Calculated properties

Within DFT (LDA), rhombohedral NaIrSe2 [R3m, rhombohedral] is found to have a unit cell volume (hexagonal axes) of 241.8 Å³, a number of atoms in the cell of 12 and a volume per atom of 20.15 Å³.
Rb2Au2SeS5 [C2] was studied in hybrid DFT (HSE06), where its volume of the conventional unit cell equals 627.0 Å³, its number of formula units Z equals 2 and its volume per atom equals 31.35 Å³.